According to r²SCAN, Cs₄V₂O₃(SO₄)₄ (space group P-1, #2) has a ΔEf of -2.0 eV per atom.
According to r2SCAN+rVV10 with HSE06 band edges, Se on Te's site in Sb2TeSe2 (space group R3m) (in the growth that favours it most) has an energy of defect formation with the Fermi level at the gap centre of 0.10 eV.
According to r²SCAN, Ti₄TaIn₃ (space group I4/mmm, #139) has a CIELAB lightness L* of 80, an a* of 1, a b* (CIELAB color) of 8 and a chroma in the CIE L*a*b* colour space of 8.
According to HSE, BaMnCoP2 (space group I-4m2) (remark: doubtful: the cells may be in different spin or electronic states, so their differences needn't come from the stated change) has a density of states within about 0.4 eV of the Fermi energy of 0.338 states/eV per atom.